Compound, Symmetry, System, Theory, Remark, Result, experiment
Ca2Ag3In5, Cmc21, -, DFT-r2SCAN, -, n(Ag 4d) per atom summed over filled states 9.8; occupied Ag 4d band center relative to the Fermi level -5.31 eV; n(In 5s) per atom summed over filled states 1.3; occupied In 5s band center relative to the Fermi level -5.46 eV; n(In 5p) per atom summed over filled states 2.4; occupied In 5p band center relative to the Fermi level -2.63 eV, -
monoclinic V₄O₉, "C2/m, #12", -, r²SCAN+U, -, calculated minimum vertical gap between the valence and conduction bands 1.22 eV, -
hexagonal TiFeSi, "P-62m, #189", -, DFT-r2SCAN, -, formation enthalpy -0.65 eV per atom, -
monoclinic KUCl₆, "C2, #5", -, r²SCAN+U, -, effective mass of electrons 32.00 m_e, -
BaCO3, R3m, at 300 K, DFT-r2SCAN, -, third-order force as a percentage of the second-order force for classical thermal displacements 12, -
cubic CaMgInGa, "F-43m, #216", -, DFT-r2SCAN, -, average volume per atom 23.2 Å3/atom, -
trigonal CaBePH, "P3m1, #156", -, TASK, -, direction-averaged hole mass mh (harmonic mean) 0.496 m_e, -
orthorhombic SrCoIn₄, "Pmma, #51", -, DFT-r2SCAN, -, Sr 4d projected DOS at the Fermi level (states/eV per Sr atom) 0.22; Co 3d projected DOS at the Fermi level (states/eV per Co atom) 0.57; In 5s projected DOS at the Fermi level (states/eV per In atom) 0.027; In 5p projected DOS at the Fermi level (states/eV per In atom) 0.19, -
monoclinic K₂MnP₂S₆, "P2₁/c, #14", -, r²SCAN+rVV10, -, effective mass of electrons 7.10 m_e, -
In2AsSe, P-3m1, -, r²SCAN+rVV10, -, crystallographic density Dx 5.47 g/cm3; E_compound − E_competing phases 41 meV/atom; cohesive energy 3.23 eV per atom, -
orthorhombic ZrCuSi, "Pnma, #62", -, DFT-r2SCAN, -, magnitude of the Cu quadrupole coupling constant 8.55 MHz; highest NQR transition frequency for Cu 4.49 MHz; electric field gradient Vzz at Si 2.95 ×10²¹ V/m²; silicon electric field gradient (EFG) asymmetry parameter 0.16, -
tetragonal SiGe₇, "P-4m2, #115", -, DFT-PBEsol, -, average volume per atom 22.6 Å3/atom, -
ilmenite-type LiNbO₃, "R-3, #148", Mn_Li, r²SCAN with HSE06 band edges, further charges may be stable, unpaired-electron count n_unp at a net charge of +5 1; unpaired-electron count n_unp at a net charge of +4 2; unpaired-electron count n_unp at a net charge of +3 3; unpaired-electron count n_unp at a net charge of +2 4; unpaired-electron count n_unp at a net charge of +1 5, -
monoclinic Tl₃BS₃, "P2₁/m, #11", "v_Tl, 2e site, x = 0.17, y = 0.25, z = 0.02, in the growth limit that most favours the defect", r²SCAN with HSE06 band edges, further charges may be stable, formation energy (EF = Eg/2) 0.16 eV, -
orthorhombic Co₂GaAs, "Pmm2, #25", -, DFT-r2SCAN, -, calculated band gap 0.00 eV, -
orthorhombic KBa₂SbO₅, "Immm, #71", lattice parameters set to KBa₂BiO₅ values, GW (G0W0 from HSE06), -, calculated band gap 4.39 eV, -
rhombohedral Hg₂In₃, "R-3m, #166", -, DFT-r2SCAN, -, "mean imaginary relative permittivity ε″ due to interband transitions in the 800–2500 nm range 28.3; volume-normalized absorption cross-section of a small spherical particle in water, averaged over λ = 700–1350 nm 1.6 μm² per μm³; volume-normalized absorption cross-section of a small spherical particle in water, averaged over λ = 400–700 nm 9.7 μm² per μm³", -
Hf2ZnGe2As2, P-4m2, -, DFT-r2SCAN, -, K0 107 GPa, -
Heusler Ru₂ZrSn, -, at 600 kelvin, DFT-r2SCAN, -, phonon thermal conductivity 14 W/mK; κ_lat without phonon-isotope scattering 16 W/mK; lattice thermal conductivity κL for 100 nm grains 11 W/mK; thermal diffusivity due to phonons 5.6 mm²/s; CV per unit volume 2.45 MJ/(m³ K); heat-capacity-weighted anharmonic phonon linewidth as a percentage of frequency 0.50, -
orthorhombic Mg₂CdZn₂Se₅, "Imm2, #44", -, DFT-HSE06, -, total magnetic moment per atom 0.00 μB per atom, -
ScSbO3, R3m, -, DFT-r2SCAN, -, "B/G ratio 2.44; longitudinal speed of sound 5.31 km s⁻¹; sound velocity vT (shear mode) 2.73 km s⁻¹; average sound velocity 3.06 km s⁻¹; Debye temperature 371 K; κL,min 0.99 W/mK", -
monoclinic Na₄NiRhO₆, "C2, #5", -, r²SCAN+U, -, μ_Ni -1.25 Bohr magnetons; μ_Rh 0.96 Bohr magnetons, -
Tl2SnTe5, I4/mcm, -, r²SCAN+rVV10, -, "B/G ratio 1.97; longitudinal speed of sound 2.49 km s⁻¹; sound velocity vT (shear mode) 1.37 km s⁻¹; average sound velocity 1.52 km s⁻¹; Debye temperature 141 K; κL,min 0.28 W/mK", Tl2SnTe5 (phase not stated): Debye temperature = 160 K
K₂O(110)/BP(110) interface, -, -, r²SCAN+rVV10, -, work of interfacial separation 0.99 J/m2; minimum interfacial distance 1.62 angstrom; interface dipole -4.91 eV, -